Simulation summary

NaBrF6 in R-3
functional: r²SCAN
unit cell volume (hexagonal axes): 348.2 Å³
number of atoms in the cell: 24

BaSr2CaHf2Ti2O12 in R3m
functional: GGA-PBEsol
unit cell volume (hexagonal axes): 775.2 Å³
number of formula units Z: 3
volume per atom: 12.92 Å³

W6SnPb in Pm-3
functional: GGA-PBEsol
unit cell volume (Z = 1): 134.0 Å³

Cs2CaMgBi2 in Pccm
functional: r²SCAN+rVV10
unit cell volume: 491.4 Å³
number of atoms in the cell: 12

Li3F2Cl in P-3m1
functional: WC
unit cell volume: 65.75 Å³
number of atoms in the cell: 6

sphalerite-type cadmium telluride
functional: rVV10
unit cell volume: 291.4 Å³
number of atoms in the cell: 8

InSbSe2 in P3m1
functional: AM05
unit cell volume (4 atoms): 155.6 Å³
volume per atom: 38.89 Å³

SrZrO3 in Cm
functional: SevenNet-0 (machine-learned potential)
unit cell volume (Z = 6): 464.4 Å³
volume per atom: 15.48 Å³

Sr2TeI2 in P-3m1
functional: PET-MAD-S 1.6+D3(BJ) (machine-learned potential)
unit cell volume: 207.1 Å³
number of atoms in the cell: 5

LaCoAgSi2 in I-4m2
functional: GGA-PBEsol
unit cell volume: 173.7 Å³
number of formula units Z: 2

CoNi4Ag3 in Cmmm
functional: LDA
unit cell volume: 196.9 Å³
number of atoms in the cell: 16

BaSrCr4O8 in Immm
functional: PBE+U
unit cell volume: 402.1 Å³
number of formula units Z: 2

Tl3TaS4 in I-43m
functional: BEEF-vdW
unit cell volume (Z = 2): 502.6 Å³

Ag2HgSnS2Se2 in P1
functional: MACE-MPA-0 (machine-learned potential)
unit cell volume (Z = 1): 218.2 Å³

beta-nickel monoaluminide
functional: HISS
unit cell volume: 23.27 Å³
number of formula units Z: 1

Li5CuAl2 in R3m
functional: r²SCAN
unit cell volume (hexagonal axes, Z = 3): 361.9 Å³

BaRhSn in P4/nmm
functional: r²SCAN
unit cell volume: 174.8 Å³
number of formula units Z: 2

magnesium orthosilicate (Mg2SiO4) in C2/m
functional: GGA-PBEsol
unit cell volume (14 atoms): 128.0 Å³
volume per atom: 9.141 Å³

V2Cr3 in I4/mmm
functional: r²SCAN+rVV10
unit cell volume (Z = 2): 119.0 Å³
volume per atom: 11.90 Å³

L12 ScPt3
functional: GGA-PBE
unit cell volume (Z = 1): 64.12 Å³

ordered Hf0.25Zr0.5Ti0.25O2 in C222
functional: GGA-PBE
unit cell volume: 330.0 Å³
number of atoms in the cell: 24

LaPt6B2 in P6/mmm
functional: r²SCAN
unit cell volume: 152.0 Å³
number of formula units Z: 1
volume per atom: 16.89 Å³

rock-salt TiN in Fm-3m
functional: WC
unit cell volume: 74.85 Å³
number of atoms in the cell: 8
volume per atom: 9.356 Å³

Mg2Pt5Cu in I4/mmm
functional: r²SCAN+SOC
unit cell volume (16 atoms): 236.5 Å³
volume per atom: 14.78 Å³